r2SCAN meta-GGA gives TaVRe₂ [Fm-3m] a mean ε2 of the transitions between bands from 800 to 2500 nm of 68.9, a mean absorption of a small sphere in water from 700 to 1350 nm of 3.5 μm² per μm³ and a mean absorption of a small sphere in water from 400 to 700 nm of 10.1 μm² per μm³.
r2SCAN meta-GGA predicts that Ni₂Al₃Ge [Pn-3m] has a mean ε2 of the transitions between bands from 800 to 2500 nm of 28.8, a mean absorption of a small sphere in water from 700 to 1350 nm of 4.5 μm² per μm³ and a mean absorption of a small sphere in water from 400 to 700 nm of 22.1 μm² per μm³.